{"compound": "tetragonal LuAs2O4Cl", "space_group": "P4/mmm", "method": "PBEsol", "lowest optical phonon at the zone centre (negative if imaginary) [cm⁻¹]": -164.0}
{"compound": "orthorhombic Fe2AlSn", "space_group": "Pmn21", "method": "r2SCAN", "density [g/cm³]": 7.28, "energy above competing phases [meV/atom]": 280, "cohesive energy [eV/atom]": 3.94, "states at Fermi level [per eV per atom]": 0.44}
{"compound": "tetragonal In2WO6", "space_group": "I-42m", "method": "r2SCAN", "volume [Å³ per atom]": 13.0}
{"compound": "monoclinic Bi4Te5S", "space_group": "Cm", "method": "r2SCAN", "remark": "the doped crystal may be unstable", "electron-phonon coupling λ with 0.05 electrons per atom in r2SCAN": 0.67, "logarithmic mean energy of the phonons that couple with 0.05 electrons per atom in r2SCAN [meV]": 6.3, "superconducting temperature by anisotropic theory with 0.05 electrons per atom in r2SCAN [K]": 2.1, "superconducting temperature with 0.05 electrons per atom in r2SCAN [K]": 2.0}
{"compound": "orthorhombic RuPd3Co2Si3", "space_group": "Amm2", "method": "rVV10", "theoretical band gap [eV]": 0.00}
{"compound": "trigonal GaAl3As4", "space_group": "P3m1", "method": "PBEsol", "lowest optical phonon at the zone centre (negative if imaginary) [cm⁻¹]": 51.39}
{"compound": "orthorhombic MnCrSb2O8", "space_group": "Cmmm", "method": "r²SCAN+U", "hole mass (along b) [m_e]": 1.6, "hole mass (along c) [m_e]": 4.0, "hole mass (along a) [m_e]": 28}
{"compound": "monoclinic Zn2WO4", "space_group": "C2/c", "system": "Rh-on-W substitution", "method": "the study of a defect (r²SCAN, along one configuration coordinate)", "width of the defect's emission band at half its height, at 300 K [eV]": 0.40, "defect's Huang-Rhys factor": 5.9}